Computed values

| Crystal | Space group | Case | Theory | Remark | Result |
|---|---|---|---|---|---|
| NbPt9V2 | P4/mmm | - | DFT (r2SCAN) | - | NN V–Pt separation 2.73 Å; dNN(Pt–Pt) 2.77 Å; NN Nb–Pt separation 2.78 Å |
| AlC4Ti6 | Cmcm | - | PBEsol+DMFT at 600 K with a fixed double counting, paramagnetic | - | gap in the paramagnetic DMFT spectral function 0.0 eV; mass enhancement m*/m from DFT+DMFT 1.15; γ_DMFT per f.u. 14.3 mJ/(mol K²); largest unscreened (instantaneous) local moment along one axis within DMFT 1.60 Bohr magnetons; largest screened local moment along one axis from paramagnetic DMFT 0.17 Bohr magnetons |
| AgBi2CuO4 | P-6m2 | - | hybrid DFT (HSE06) | - | calculated lowest direct bandgap 2.844 eV |
| TbAs(100) (Fm-3m) grown on InGaZnO4(11-20) (R3m) | - | - | r²SCAN+rVV10 | this method failed a lab check: work of separation | work of interfacial separation 1.04 J m-2 |
| Tl2CdUS4 | P2/m | - | r²SCAN+rVV10 | - | magnetization 0.12 T |
| CaAlGeF | P4/nmm | at 300 K | DFT (r2SCAN) | - | lattice thermal conductivity along the a axis within a single 100 nm grain 5.6 W/m·K; b-axis lattice thermal conductivity of a single 100 nm grain 5.6 W/m·K; c-axis lattice thermal conductivity of a single 100 nm grain 1.7 W/m·K |
| IrPt5TaW | Amm2 | lattice parameters set to TaWIrCo5 values | SG4 | - | mean density of states in a window of roughly ±0.2 eV centred on EF 0.604 states/eV per atom |
| At2Pb | - | 2D slab, 2L, θ = 0°, At aligned over a deeper At atom | r²SCAN+rVV10+SOC | - | ionization potential (IP) 5.22 eV |